| Compound | Symmetry | Theory | Remark | Result |
|---|---|---|---|---|
| rhombohedral SiGe | R-3m, rhombohedral | GGA-PBEsol | - | volume of the conventional unit cell (hexagonal axes) 255.3 Å³; number of atoms in the cell 12 |
| InGa2Al3P6 | P31m | r²SCAN | - | volume of the conventional unit cell 254.8 Å³; number of formula units Z 1; volume per atom 21.23 Å³ |
| orthorhombic Co-Pd-Ni compound Co2PdNi | Pmmm, orthorhombic | GGA-PBEsol | - | volume of the conventional unit cell (4 atoms) 46.27 Å³; volume per atom 11.57 Å³ |
| cubic Co-Cu compound CoCu2 | Fm-3m, cubic | GGA-PBE | - | volume of the conventional unit cell 169.5 Å³; number of atoms in the cell 12 |
| orthorhombic lanthanum yttrium germanide (La2YGe6) | Cmmm, orthorhombic | r²SCAN | - | volume of the conventional unit cell 418.5 Å³; number of atoms in the cell 18 |
| trigonal Li-Tb-Bi compound Li3TbBi2 | P-3m1, trigonal | r²SCAN | - | volume of the conventional unit cell (Z = 1) 137.4 Å³ |
| orthorhombic La-Cu-In-Ga compound LaCuInGa2 | Imm2, orthorhombic | GGA-PBEsol | - | volume of the conventional unit cell 201.5 Å³; number of atoms in the cell 10; volume per atom 20.15 Å³ |
| tetragonal Ca-Bi compound Ca2Bi | I4/mmm, tetragonal | r²SCAN | - | volume of the conventional unit cell (Z = 4) 397.1 Å³ |
| CaTiO3 | R3m | r2SCAN+rVV10 | - | volume of the conventional unit cell (hexagonal axes, 15 atoms) 172.5 Å³ |
| rhombohedral In3GaP3As | R3m, rhombohedral | GGA-PBEsol | - | volume of the conventional unit cell (hexagonal axes) 593.5 Å³; number of formula units Z 3; volume per atom 24.73 Å³ |
| BeB2S4 | Pc | r²SCAN | - | volume of the conventional unit cell 398.4 Å³; number of atoms in the cell 28 |
| hexagonal sodium niobium oxide (NaNbO2) | P63/mmc, hexagonal | r²SCAN | - | volume of the conventional unit cell 87.12 Å³; number of formula units Z 2 |
| rhombohedral AlB3N3As | R3m, rhombohedral | r²SCAN | - | volume of the conventional unit cell (hexagonal axes) 213.8 Å³; number of formula units Z 3 |
| tetragonal Fe-Co-Pt-Ni compound Fe2Co2PtNi | P4mm, tetragonal | SevenNet-0 (machine-learned potential) | - | volume of the conventional unit cell 72.77 Å³; number of formula units Z 1 |
| monoclinic manganese cobalt bismuth sulfide (MnCo2Bi3S6) | C2/m, monoclinic | HSE | doubtful | volume of the conventional unit cell 493.2 Å³; number of formula units Z 2 |
| tetragonal In3Ga2P4As | I-4m2, tetragonal | r²SCAN | - | volume of the conventional unit cell 478.5 Å³; number of formula units Z 2 |
| Cd2SnSe3 | P-3m1 | r²SCAN | - | volume of the conventional unit cell 146.2 Å³; number of formula units Z 1 |
| triclinic Ta5Fe6GeSb4 | P1, triclinic | r²SCAN | - | volume of the conventional unit cell (Z = 1) 260.2 Å³; volume per atom 16.26 Å³ |
| monoclinic sodium zirconium sulfide (Na2ZrS3) | P21/m, monoclinic | rev-vdW-DF2 | - | volume of the conventional unit cell (Z = 2) 251.6 Å³; volume per atom 20.97 Å³ |
| Pb5C4Ge | R3m | GGA-PBEsol | - | volume of the conventional unit cell (hexagonal axes) 642.2 Å³; number of atoms in the cell 30 |
| orthorhombic potassium copper sulfide (KCuS) | Cmcm, orthorhombic | SevenNet-l3i5 (machine-learned potential) | - | volume of the conventional unit cell 370.2 Å³; number of formula units Z 4; volume per atom 30.85 Å³ |
| monoclinic Au-In compound Au5In | P2/m, monoclinic | GGA-PBEsol | - | volume of the conventional unit cell (Z = 1) 105.6 Å³ |
| hexagonal tantalum niobium titanium nitride (TaNbTiN3) | P-62m, hexagonal | GGA-PBEsol | - | volume of the conventional unit cell 130.3 Å³; number of atoms in the cell 12; volume per atom 10.86 Å³ |
| In4Ga2P3As3 | Pmm2 | r²SCAN | - | volume of the conventional unit cell 301.6 Å³; number of formula units Z 1 |